Simulation summary

compound & space group & system & method & result \\
\hline
SrMg$_3$O$_4$ & #65 & - & DFT-r2SCAN & density 4.114 g/cm³; mean distance to the nearest neighbour 2.181 Å; lattice constant a 6.386 Å; lattice constant b 8.990 Å; lattice constant c 3.158 Å; mean distance from the Sr site to its 6 nearest neighbours 2.383 Å \\
CaMnOSe & #36 & - & r²SCAN and HSE06 & static dielectric constant 9.9 \\
Ba$_2$Sr$_6$Pt & #225 & - & DFT-r2SCAN & electrons per atom (filled shells, Ba 5p) 6.0; band centre from the Fermi level (filled shells, Ba 5p) -14.78 eV; electrons per atom (filled shells, Pt 5d) 9.6; band centre from the Fermi level (filled shells, Pt 5d) -3.08 eV \\
Y$_2$NiPt & #38 & - & DFT-r2SCAN & unscreened plasma energy of free electrons 4.42 eV; least unscreened plasma energy over polarisations 3.36 eV; lowest plasmon 12.81 eV; plasmonic quality −ε1/ε2 at 633 nm 0.16; sunlight absorbed by an opaque piece 41 %; daylight through a 10 nm film 26 % \\
VCr$_5$ & #65 & - & DFT-r2SCAN & elastic constant (C11) 233 GPa; elastic constant (C12) 76.2 GPa; elastic constant (C13) 32.1 GPa; elastic constant (C22) 221 GPa; elastic constant (C23) 35.1 GPa; elastic constant (C33) 308 GPa \\
SrRh$_3$As$_2$ & #12 & - & DFT-r2SCAN & formation energy -0.78 eV/atom \\
ScZnAl & P-6m2 & - & DFT-r2SCAN & states at the Fermi level 0.62 per eV per atom \\
C4H10AuO2PSe2 & Iba2 & - & r²SCAN+rVV10 & bulk over shear modulus 1.86; longitudinal sound speed 2.56 km/s; transverse sound speed 1.43 km/s; mean sound speed 1.60 km/s; Debye temperature 209 K; minimum lattice thermal conductivity 0.59 W/(m K) \\
NaLa$_2$BiSeS & #160 & - & rev-vdW-DF2 & formation energy -1.50 eV/atom \\
Al$_2$CS & #122 & electrons & HSE06 with spin–orbit coupling & Seebeck coefficient at 900 K (doping 1e+18 per cm³) -519 μV/K; Seebeck coefficient at 900 K (doping 1e+19 per cm³) -325 μV/K; Seebeck coefficient at 900 K (doping 1e+20 per cm³) -164 μV/K \\
ScCo$_3$Ru$_3$P$_4$ & #187 & - & DFT-r2SCAN & bulk modulus 230 GPa \\
Mo$_3$Ru$_3$AgAl & #25 & - & DFT-PBEsol & bulk modulus 240 GPa \\